First-principles data

We ran r2SCAN on tetragonal Ni<sub>2</sub>ZrHf<sub>2</sub> (P4/mbm) and found that its unit cell volume (10 atoms) is 173.4 Å³.
We ran r2SCAN on orthorhombic Co<sub>6</sub>V<sub>5</sub>Si (Cmmm) and found that its unit cell volume is 282.2 Å³ and its number of formula units Z is 2.
We ran r2SCAN on cubic perovskite cesium calcium chloride (Pm-3m) and found that its unit cell volume is 158.4 Å³ and its number of atoms in the cell is 5.
We ran r2SCAN on K2AuScCl6 (Fm-3m) and found that its unit cell volume (40 atoms) is 1101 Å³.
When tetragonal AlIn<sub>2</sub>Ir<sub>3</sub> (P4/mmm) is calculated with TM, the unit cell volume is 93.01 Å³, the number of formula units Z is 1 and the volume per atom is 15.50 Å³.
We ran MACE-MPA-0 (machine-learned potential) on YbTe (Fm-3m) and found that its unit cell volume is 254.6 Å³ and its number of formula units Z is 4.
When rhombohedral Ti<sub>4</sub>Ag (R-3m) is calculated with r2SCAN, the unit cell volume (hexagonal axes) is 259.6 Å³ and the number of formula units Z is 3.
We ran PET-OMat-S (machine-learned potential) on tetragonal aluminum sulfide (I4<sub>1</sub>md) and found that its unit cell volume (Z = 4) is 491.0 Å³.